DFT results

DFT (r2SCAN) predicts that MgRuPtSn (Pmmm) has a number of electrons in occupied 5p states per Sn atom of 2.8 and an occupied Sn 5p band center relative to the Fermi level of -4.53 eV. hybrid DFT (HSE06) predicts that rhombohedral Ba3 La1 O6 Rh1 (R-3c, no. 167) has a theoretical smallest direct band-gap energy Eg,dir of 3.62 eV and a theoretical band gap with SOC of 3.55 eV. r²SCAN+rVV10 predicts that monoclinic Bi2 Ce1 Rb3 Te6 (C2/m, no. 12) has an electric field gradient Vzz at Bi of -3.61 ×10²¹ V/m², a bismuth electric field gradient (EFG) asymmetry parameter of 0.01, an unsigned quadrupole coupling constant (QCC) of Bi of 36.8 MHz and a highest NQR transition frequency for Bi of 6.13 MHz. hybrid DFT (HSE06) predicts that Ag2AuGaF6 (C2/m) (remark: doubtful) has a directionally averaged hole effective mass (harmonic mean) of 2.582 m_0. vdW-DF2 predicts that a copper-for-ruthenium substitution (CuRu) in tetragonal P2 Ru4 Y1 (P42/mnm, no. 136) (sublattice concentration 1/16) has a density of states within about 0.4 eV of the Fermi energy of 0.762 states/eV per atom. hybrid DFT (HSE06) predicts that Si4GeSn3 (Pmm2) (+0.8% biaxial strain in the (010) plane) (remark: doubtful) has a theoretical min. direct gap of 0.490 eV. r²SCAN+rVV10 gives MoSi2-type Cr2Al (+2% [100] uniaxial strain) a density of states within about 0.2 eV of the Fermi energy of 0.789 states/eV per atom, an average Fermi velocity of 2.960 10⁵ m/s, a strain energy Es of 4.634 meV atom⁻¹ and a longitudinal stress in uniaxial tension (+) or compression (−) of 5.845 GPa. r²SCAN+rVV10 predicts that PtSnF6 (C2/m) has a Pugh's ratio B/G of 2.98, a compressional wave velocity of 2.97 km s⁻¹, a speed of sound (transverse waves) of 1.43 km s⁻¹, an average speed of sound of 1.61 km s⁻¹, a characteristic Debye temperature Θ of 198 K and an amorphous limit of the lattice thermal conductivity of 0.55 W m⁻¹ K⁻¹. optB88-vdW gives Pb2TeCl2 (R-3m) a bulk modulus K of 24 GPa. DFT (r2SCAN) predicts that rhombohedral Bi1 Ca1 Ga2 O6 (R3, no. 146) has an elastic constant C15 of -7.2 GPa. DFT (PBEsol) predicts that trigonal ordered Ba0.5Sr0.5ZnSn(11-20) (P-3m1, no. 164) (6.9 Å thick layer) has a surface energy of 0.9 J/m². PET-OMAD-S (machine-learned potential) predicts that trigonal Ba1 Bi2 O6 (P-31m, no. 162) has a lowest ω_opt(Γ) (< 0 if imaginary) of 76.72 cm-1. DFT (r2SCAN) gives orthorhombic Ag1 Au1 N2 Zr4 (Amm2, no. 38) a hyperbolic window width of 0.00 eV and an average interband contribution to Im(ε) in the 800–2500 nm range of 35. hybrid DFT (HSE06) predicts that rhombohedral Cu1 Ge1 P1 Se1 (R3m, no. 160) has a theoretical Eg of 0.0 eV. r²SCAN+rVV10 predicts that triclinic Al1 I4 (P-1, no. 2) has a Bader partial charge averaged over Al sites of 2.17 e and a Bader partial charge averaged over I sites of -0.54 e. DFT (r2SCAN) predicts that tetragonal O2 Rh1(100) (P42/mnm, no. 136) (top layer O, then Rh) has an electron work function of 6.4 eV. DFT (r2SCAN) predicts that tetragonal B4 Os3 Rh1 Sr1(100) (I-4, no. 82) has a surface energy of 2.0 J/m². r²SCAN+rVV10 predicts that monoclinic ordered Zr0.5Ti0.5Se2 (P2/m, no. 10) has a σ_abs/V for a small spherical nanoparticle in water at λ = 400–700 nm of 15 μm²/μm³ and a σ_abs/V for a small spherical nanoparticle in water at λ = 700–1350 nm of 3.4 μm²/μm³. r²SCAN+rVV10 with HSE06 band edges predicts that a molybdenum interstitial (Mo_i) in hexagonal ordered W0.5Mo0.5S2 (P-6m2, no. 187) (optimal growth conditions for forming the defect) (remark: further charges may be stable) has an E_form (EF at midgap) of 4.18 eV. DFT (r2SCAN) predicts that orthorhombic C5 Y4 (Pbam, no. 55) (remark: has imaginary modes) has a most imaginary phonon frequency of -145 cm-1 and a maximum phonon frequency of 1475 cm-1. DFT (PBEsol) predicts that NiGe (P213) (remark: without LO-TO splitting) has a highest phonon wavenumber at q = 0 (without LO–TO splitting) of 246 cm-1. hybrid DFT (HSE06) gives KCd(CO3)2 (C2/c) a maximum absolute local magnetic moment on O (atomic-sphere integration) of 0.12 μ_B. DFT (r2SCAN) gives tetragonal Ir1 Ni2 Sn1 (P4/mmm, no. 123) an interband imaginary permittivity ε″ at 3 eV of 11 and an interband imaginary permittivity ε″ at 5 eV of 7.8. DFT (r2SCAN) predicts that Y2AsO (Pmmn) has a bulk modulus K of 92 GPa. TPSS predicts that rhombohedral Sn1 Te2 (R-3m, no. 166) (remark: doubtful: it includes the strain energy of another functional's geometry) has a relative energy (pyrite phase = 0) of 12.37 meV atom⁻¹. r²SCAN+rVV10 gives triclinic Ag1 Br6 Rb1 (P-1, no. 2) a mh* along [110] of 0.58 m_0 and an effective hole mass along a direction 19° from the a axis of 1.3 m_0. r²SCAN+rVV10 shifted to the HSE06 gap gives monoclinic Ag1 Ca1 Sb1 Te3 (P21/m, no. 11) a theoretical absorption edge offset above Eg of 0.24 eV, a direct absorption onset at α = 10 μm⁻¹ of 1.71 eV, a coefficient of direct absorption for 589 nm light of 25 per μm and a maximum theoretical PV efficiency for a 0.5-micrometer-thick absorber (direct absorption only) of 26.3 %. DFT-LDA gives 1T-HfS2 (P-3m1, no. 164) (+3% [1-100] uniaxial strain) a strain energy Es of 7.819 meV atom⁻¹ and a longitudinal stress in uniaxial tension (+) or compression (−) of 4.171 GPa. r²SCAN+rVV10 with HSE06 band edges gives SnSe2 on antimonene (remark: unreliable, as it has next to no gap) an Ec(SnSe2) - Ec(antimonene) of -1.12 eV. DFT (r2SCAN) predicts that tetragonal Ge2 Mn1 Rh1 Yb1 (I-4m2, no. 119) has a theoretical band gap with SOC of 0.00 eV. PET-MAD-S 1.6 (machine-learned potential) gives trigonal In4 N1 P1 Sb2 (P3m1, no. 156) a formation energy per atom of 0.0 eV per atom. DFT (r2SCAN) gives the Ti 2p core level of CaTiF6 (Fm-3m) (reference: titanium, in space group 194) a binding energy EB (E_VBM = 0) of 456.16 eV, a core-level binding energy shift of 2.36 eV, a core-level binding energy shift due to initial-state effects of -1.16 eV and a screening contribution to the core-level shift of 3.51 eV.